Crystal & Symmetry & Theory & Result \\
\hline
PbHgS2 & R3m & DFT-PBEsol & volume of the conventional unit cell (hexagonal axes) 317.6 Å³; number of formula units Z 3 \\
GST124 & R3m & rev-vdW-DF2 & volume of the conventional unit cell (hexagonal axes) 654.7 Å³; number of formula units Z 3; volume per atom 31.18 Å³ \\
tetragonal YOCl & P4/nmm & DFT (r2SCAN) & volume of the conventional unit cell 101.5 Å³; number of atoms in the cell 6; volume per atom 16.92 Å³ \\
B$_7$HfTa$_2$ & P$\bar{1}$ & DFT (r2SCAN) & volume of the conventional unit cell (Z = 2) 192.0 Å³; volume per atom 9.600 Å³ \\